Calculations on WZr₃Sc₄N₈ (R3̄m, no. 166) with DFT (PBEsol) yield a cell volume (hexagonal axes, Z = 3) of 533.8 Å³.
Calculations on ScHAt2 (P63/mmc) with rVV10 yield a cell volume (8 atoms) of 208.9 Å³.
Calculations on Hf2ZrO6 (P-3m1) with DFT (PBEsol) yield a cell volume of 96.54 Å³ and a number of atoms in the cell of 9.
Calculations on AlGa₂As₃ (P3m1, no. 156) with DFT (PBE) yield a cell volume (Z = 1) of 143.1 Å³.
With MACE-MPA-0 (machine-learned potential), we obtain for AlCoSc₃ (P6₃/mmc, no. 194) a cell volume (Z = 2) of 198.9 Å³ and a volume per atom of 19.89 Å³.
Calculations on hexagonal InNi₂ (P6₃/mmc, no. 194) with DFT (r2SCAN) yield a cell volume of 81.60 Å³ and a number of atoms in the cell of 6.
With hybrid DFT (HSE06), we obtain for IrSnF₆ (R3̄, no. 148) (remark: doubtful: it relaxed to a cell whose proportions differ from the given one's by over 8%) a cell volume (hexagonal axes, Z = 3) of 378.3 Å³.
Calculations on Ba₄TeSe₃ (Im3̄m, no. 229) with MS-PBEl yield a cell volume (16 atoms) of 543.0 Å³.
With r2SCAN+D4, we obtain for Zn₃Mg₂S₄Se (I4̄m2, no. 119) a cell volume (20 atoms) of 423.2 Å³ and a volume per atom of 21.16 Å³.
Calculations on NiIrTa (P6₃/mmc, no. 194) with HISS yield a cell volume (Z = 2) of 82.17 Å³.
With vdW-DF3-opt2, we obtain for NiGd (Cmcm, no. 63) a cell volume (8 atoms) of 159.4 Å³ and a volume per atom of 19.93 Å³.
Calculations on Bi₂YO₄Cl (P4/mmm, no. 123) with r2SCANh yield a cell volume (Z = 1) of 132.8 Å³.